With rev-vdW-DF2, we obtain for PbSb2Te4 [R-3m] a conventional cell volume (hexagonal axes, Z = 3) of 698.0 Å³ and a volume per atom of 33.24 Å³.
With r²SCAN+rVV10, we obtain for MgLuNO [P4/mmm] a conventional cell volume (4 atoms) of 47.36 Å³ and a volume per atom of 11.84 Å³.
With r²SCAN+rVV10, we obtain for Cs3La2PaS6 [C2/m] a conventional cell volume (24 atoms) of 747.1 Å³ and a volume per atom of 31.13 Å³.
With DFT-HSE06, we obtain for NaCa2BiO5 [Immm] a conventional cell volume (Z = 2) of 270.9 Å³ and a volume per atom of 15.05 Å³.
With DFT-PBEsol, we obtain for HfTaCN [P3m1] a conventional cell volume (Z = 1) of 44.79 Å³.
With DFT (LDA), we obtain for NbAgCo4 [F-43m] a conventional cell volume of 283.9 Å³ and a number of atoms in the cell of 24.
With DFT-PBE, we obtain for Cu2ClBr [Amm2] a conventional cell volume of 147.2 Å³ and a number of formula units Z of 2.
With DFT-PBEsol, we obtain for NaSnSb [P63mc] a conventional cell volume of 185.6 Å³ and a number of formula units Z of 2.
Calculations on galenobismutite (PbBi2S4) with LAK (remark: it relaxed far from the starting structure) yield a conventional cell volume of 788.8 Å³, a number of formula units Z of 4 and a volume per atom of 28.17 Å³.
Calculations on W3Cr [Fm-3m] with DFT-r2SCAN yield a conventional cell volume of 237.9 Å³ and a number of formula units Z of 4.
With r²SCAN+D3(BJ), we obtain for Sn2Pt3S5Se5 [P3m1] a conventional cell volume of 327.4 Å³ and a number of atoms in the cell of 15.
Calculations on SnSi11 [P3m1] with GFN1-xTB (tight binding) yield a conventional cell volume of 272.3 Å³ and a number of atoms in the cell of 12.
With DFT-PBEsol, we obtain for BiCdO2Cl [P21/m] a conventional cell volume of 187.7 Å³ and a number of atoms in the cell of 10.
With DFT-r2SCAN, we obtain for TlCuS [Pnma] a conventional cell volume (12 atoms) of 287.2 Å³.
Calculations on WCr4Mo2 [R-3m] with DFT-r2SCAN yield a conventional cell volume (hexagonal axes, 21 atoms) of 279.1 Å³.
With MACE-MPA-0 (machine-learned potential), we obtain for Cs4Br3Cl [Im-3m] a conventional cell volume of 655.2 Å³ and a number of atoms in the cell of 16.